* Zr4W in I4/m, on the lattice of Ta4W: DFT-PBEsol density of states N(E) averaged over approximately EF ± 0.2 eV 1.114 states/eV per atom
* NbSi2 in #63, biaxially strained by +2.4% in the (001) plane, cell otherwise fixed: DFT-r2SCAN density of states N(E) averaged over approximately EF ± 0.2 eV 0.398 states/eV per atom, strain energy per atom 18.08 meV atom⁻¹, average of the two in-plane principal stresses (tension taken as positive) 7.598 GPa
* VAu in P4/nmm: DFT-r2SCAN density of states N(E) averaged over approximately EF ± 0.2 eV 0.608 states/eV per atom, Fermi-surface average of vF 3.722 10⁵ m/s, near-EF spin polarization 26.21 %, largest on-site spin moment 0.849 Bohr magnetons
* Pt3Si in Pnma, (100) surface, 8.3 Å film: DFT-r2SCAN density of states N(E) averaged over approximately EF ± 0.2 eV 0.510 states/eV per atom
* CoPt5 in Cmmm: BEEF-vdW density of states N(E) averaged over approximately EF ± 0.2 eV 1.303 states/eV per atom, near-EF spin polarization -32.49 %, largest on-site spin moment 2.066 Bohr magnetons
* AgCuAl3 in #164, (10-10) slab, d_slab = 11.0 Å: optPBE-vdW (remark: doubtful) density of states N(E) averaged over approximately EF ± 0.2 eV 0.396 states/eV per atom
* Sc2Sn in #129: DFT (LDA) density of states N(E) averaged over approximately EF ± 0.2 eV 0.908 states/eV per atom
* RuRhPtAl in F-43m, on the lattice of RuCoPtAl: DFT-r2SCAN density of states N(E) averaged over approximately EF ± 0.2 eV 1.339 states/eV per atom, Fermi-surface average of vF 2.297 10⁵ m/s
* ordered Mg0.5Cd0.5Sc in #225: BLYP density of states N(E) averaged over approximately EF ± 0.2 eV 1.201 states/eV per atom, Fermi-surface average of vF 2.185 10⁵ m/s
* CaGa2Po4 in #97: DFT-PBEsol density of states N(E) averaged over approximately EF ± 0.2 eV 0.059 states/eV per atom
* VP2 in #12, uniaxial [001] strain of -0.8%: DFT-PBEsol density of states N(E) averaged over approximately EF ± 0.2 eV 0.158 states/eV per atom, strain energy per atom 0.856 meV atom⁻¹, σ (uniaxial, tension positive) -2.680 GPa
* Nb3MoRu2 in #123, +1.5% [001] uniaxial strain, lateral dimensions fixed: DFT-PBEsol (remark: doubtful: the k-mesh, or the interpolation on it, may be too coarse) density of states N(E) averaged over approximately EF ± 0.2 eV 0.798 states/eV per atom